We ran HSE on an O vacancy in scheelite-type LaAsO$_{4}$ (remark: further charges may be stable) and found that its ε(0/+2) − E$_{v}$ is 2.59 eV and its E$_{c}$ − ε(0/+2) is 3.69 eV.

We ran DD-RSH-CAM on an O vacancy in YBi(PO$_{4}$)$_{2}$ (space group #119) (Wyckoff site 8i, x = 0.32, y = 0, z = 0.1) (remark: further charges may be stable) and found that its ε(0/+2) − E$_{v}$ is 4.09 eV, its E$_{c}$ − ε(0/+2) is 3.57 eV, its ε(-1/0) − E$_{v}$ is 5.80 eV, its E$_{c}$ − ε(-1/0) is 1.86 eV, its ε(-2/-1) − E$_{v}$ is 6.21 eV and its E$_{c}$ − ε(-2/-1) is 1.45 eV.

We ran HSE on Mg replacing Cu in kiddcreekite (Cu$_{6}$SnWS$_{8}$) (remark: further charges may be stable) and found that its ε(0/+1) − E$_{v}$ is 1.09 eV and its E$_{c}$ − ε(0/+1) is 0.51 eV.

When N replacing O in Ag$_{2}$GaBO$_{4}$ (space group #82) is calculated with HSE, the ε(-1/0) − E$_{v}$ is 1.67 eV and the E$_{c}$ − ε(-1/0) is 0.41 eV.

We ran r2SCAN with HSE06 band edges on N replacing O in tetragonal YNbO$_{4}$ (remark: further charges may be stable) and found that its ε(+2/+3) − E$_{v}$ is 1.65 eV, its E$_{c}$ − ε(+2/+3) is 3.80 eV, its ε(+1/+2) − E$_{v}$ is 1.79 eV and its E$_{c}$ − ε(+1/+2) is 3.66 eV.

When a H interstitial defect in BaSb$_{2}$F$_{12}$ (space group #2) is calculated with r2SCAN+rVV10 with HSE06 band edges, the ε(0/+1) − E$_{v}$ is 5.28 eV, the E$_{c}$ − ε(0/+1) is 2.11 eV, the ε(-1/0) − E$_{v}$ is 5.39 eV and the E$_{c}$ − ε(-1/0) is 2.00 eV.

We ran HSE on a Sb vacancy in BiSnSbO$_{6}$ (space group #163) and found that its ε(-1/0) − E$_{v}$ is 0.99 eV, its E$_{c}$ − ε(-1/0) is 2.45 eV, its ε(-2/-1) − E$_{v}$ is 1.00 eV, its E$_{c}$ − ε(-2/-1) is 2.44 eV, its ε(-3/-2) − E$_{v}$ is 1.27 eV and its E$_{c}$ − ε(-3/-2) is 2.17 eV.

We ran r2SCAN with HSE06 band edges on interstitial H in FeAs4 (space group C2221) and found that its ε(-1/+1) − E$_{v}$ is 1.38 eV and its E$_{c}$ − ε(-1/+1) is 0.12 eV.

We ran r2SCAN with HSE06 band edges on N replacing O in magnesium niobium oxide Mg$_{3}$Nb$_{2}$O$_{8}$ (space group #64) (8f site at (0, 0.0, 0.24)) and found that its ε(0/+1) − E$_{v}$ is 1.32 eV, its E$_{c}$ − ε(0/+1) is 4.79 eV, its ε(-1/0) − E$_{v}$ is 2.31 eV and its E$_{c}$ − ε(-1/0) is 3.80 eV.

We ran DD-RSH-CAM on Li replacing Ca in calcium scandium sulfide CaSc$_{2}$S$_{4}$ (space group #62) (remark: further charges may be stable) and found that its ε(-1/0) − E$_{v}$ is 0.13 eV and its E$_{c}$ − ε(-1/0) is 2.54 eV.

When interstitial Sc in YScO3 (space group Pnma) is calculated with r2SCAN with HSE06 band edges (remark: further charges may be stable), the ε(+2/+3) − E$_{v}$ is 4.24 eV, the E$_{c}$ − ε(+2/+3) is 2.09 eV, the ε(+1/+2) − E$_{v}$ is 4.62 eV, the E$_{c}$ − ε(+1/+2) is 1.71 eV, the ε(0/+1) − E$_{v}$ is 5.25 eV and the E$_{c}$ − ε(0/+1) is 1.08 eV.

When Zr on Pr's site in LiPrO2 (space group P21/c) is calculated with r2SCAN with HSE06 band edges (remark: further charges may be stable; 4f levels left out), the ε(0/+1) − E$_{v}$ is 4.14 eV and the E$_{c}$ − ε(0/+1) is 0.82 eV.